Simulation summary

Formula	Symmetry	System	Theory	Remark	Thermopower at 600 K for a doping level of 1e+18 cm⁻³ [uV/K]	Thermopower at 600 K for a doping level of 1e+19 cm⁻³ [uV/K]	Thermopower at 600 K for a doping level of 1e+20 cm⁻³ [uV/K]
Ag2 In2 S1 Te3	C2	electrons in the conduction band	r2SCAN + spin-orbit coupling	The undoped crystal's own electrons and holes change the coefficient by 10 μV/K or more up to 10¹⁸ per cm³ at 900 K, and the second set's often at heavier doping and lower temperature too. Those values hang on the gap, and on giving electrons and holes the same relaxation time. r2SCAN usually makes a gap too narrow. HSE06 gives these bands a gap of 0.94 eV	-277	-118	-45